Calculated properties

formula	symmetry	method	remark	result
HgPbCl$_{6}$	C2, No. 5	r²SCAN+rVV10	-	conventional cell volume 442.1 Å³; number of formula units Z 2
Ag2CuAl2	Immm	PBE	-	conventional cell volume 159.0 Å³; number of atoms in the cell 10
Nb3Rh7	C2/m	PBEsol	-	conventional cell volume (20 atoms) 290.6 Å³
Zn$_{2}$HgMgS$_{4}$	I-42m, No. 121	HSE06	-	conventional cell volume 352.0 Å³; number of formula units Z 2
Sn$_{8}$Al$_{15}$NiO$_{32}$	P1, No. 1	r²SCAN	-	conventional cell volume (Z = 1) 789.0 Å³
FeNiSi	P63/mmc	r²SCAN	-	conventional cell volume (Z = 2) 66.96 Å³
Al$_{2}$GaIn$_{2}$P$_{5}$	I-4m2, No. 119	r²SCAN+SOC	-	conventional cell volume 448.6 Å³; number of formula units Z 2
W2S3Se	Cm	PET-OMAD-S+D3(BJ) (machine-learned potential)	-	conventional cell volume 204.7 Å³; number of formula units Z 2
InRuO3	R32	r²SCAN	-	conventional cell volume (hexagonal axes) 348.0 Å³; number of formula units Z 6
In$_{4}$AsP$_{2}$Te	Cmmm, No. 65	MS0	-	conventional cell volume (16 atoms) 373.9 Å³; volume per atom 23.37 Å³
B1 LiF	-	PBE+D4	-	conventional cell volume (8 atoms) 66.59 Å³
Pb$_{2}$VO$_{8}$Se$_{2}$Cl	P2$_{1}$, No. 4	rev-vdW-DF2	-	conventional cell volume (Z = 2) 441.8 Å³; volume per atom 15.78 Å³
Ti$_{2}$ZrHfO$_{8}$	I-4, No. 82	r²SCAN	-	conventional cell volume 256.4 Å³; number of formula units Z 2
HfIn$_{2}$CdO$_{6}$	R3, No. 146	rMS-RPBEl	-	conventional cell volume (hexagonal axes) 399.8 Å³; number of atoms in the cell 30; volume per atom 13.33 Å³
TcCuO$_{4}$	P-43m, No. 215	r²SCAN+rVV10	-	conventional cell volume (Z = 1) 75.96 Å³
WP12O24	P-1	r²SCAN	-	conventional cell volume (Z = 1) 471.4 Å³
CuTi$_{2}$Hf$_{2}$	I4/mmm, No. 139	r²SCAN+rVV10	-	conventional cell volume 180.4 Å³; number of atoms in the cell 10; volume per atom 18.04 Å³
Ba2GaSnAs	P21/m	r²SCAN	-	conventional cell volume 361.5 Å³; number of formula units Z 2; volume per atom 36.15 Å³
V$_{2}$SnO$_{5}$	Cmcm, No. 63	r²SCAN+U+rVV10	-	conventional cell volume 388.8 Å³; number of formula units Z 4
NbWTe4	P-3m1	LDA	-	conventional cell volume (Z = 2) 291.0 Å³; volume per atom 24.25 Å³
Pd$_{2}$Sr$_{2}$O$_{5}$	P2$_{1}$/c, No. 14	r²SCAN	-	conventional cell volume 490.3 Å³; number of atoms in the cell 36
Ru$_{3}$CuNi$_{2}$Pt$_{2}$	Fmmm, No. 69	PBEsol	-	conventional cell volume (Z = 4) 412.6 Å³
Ga$_{2}$Al$_{2}$N$_{2}$PAs	Fmm2, No. 42	PBEsol	-	conventional cell volume 496.7 Å³; number of atoms in the cell 32
Sr$_{2}$ZnSbBi	Pmmn, No. 59	PBEsol	-	conventional cell volume (Z = 2) 317.5 Å³
PdTa$_{3}$	Pm-3n, No. 223	r²SCAN	-	conventional cell volume (8 atoms) 137.8 Å³
Au$_{3}$Zn	Pm-3m, No. 221	rMS-RPBEl	-	conventional cell volume 65.57 Å³; number of formula units Z 1
Al$_{2}$Fe$_{3}$Ge$_{3}$	P-1, No. 2	LDA	-	conventional cell volume (16 atoms) 201.4 Å³; volume per atom 12.59 Å³
HfVS$_{3}$Se	P3m1, No. 156	SCAN+rVV10	-	conventional cell volume (Z = 1) 125.1 Å³; volume per atom 20.85 Å³
V$_{2}$Cu$_{5}$NaS$_{8}$	P-42m, No. 111	r²SCAN	-	conventional cell volume (16 atoms) 352.6 Å³
Fe$_{5}$W	P-62m, No. 189	r²SCAN	doubtful	conventional cell volume (6 atoms) 65.69 Å³
Cs2PdF6	Fm-3m	PBEsol	-	conventional cell volume 717.5 Å³; number of formula units Z 4
CoMo$_{2}$Nb$_{2}$Ti	I4/mmm, No. 139	PBEsol	-	conventional cell volume (24 atoms) 364.7 Å³